Calculated properties

[DFT-r2SCAN] Na6CrP4 in P63mc: hole mass (in the ab plane) = 2.1 m_e, hole mass (along c) = 1.9 m_e
[r2SCAN+U] triclinic Mn5Nb(PO4)6 in P1: hole mass (at 21° from the normal to the ac plane) = 2.9 m_e, hole mass (at 19° from [101]) = 3.5 m_e, hole mass (at 16° from [11−1]) = 4.1 m_e
[r2SCAN+rVV10] triclinic C5H11CuN3O3 in P-1: hole mass (at 2° from [1−10]) = 24 m_e
[r2SCAN+U] monoclinic KMn(HCO2)3 in C2/c: hole mass (at 4° from c) = 12 m_e, hole mass (along b) = 50 m_e
[r2SCAN+rVV10] rhombohedral HfP2Se6 in R3: hole mass (in the ab plane) = 1.2 m_e, hole mass (along c) = 6.3 m_e
[r2SCAN+U] Ba3MnRu2O9 in P-3m1: hole mass (in the ab plane) = 2.9 m_e
[DFT-r2SCAN] monoclinic K2PtF8 in C2/m: hole mass (along c) = 18 m_e
[DFT-r2SCAN] orthorhombic RbLiO in Pnma: hole mass (along b) = 7.9 m_e, hole mass (along c) = 19 m_e, hole mass (along a) = 23 m_e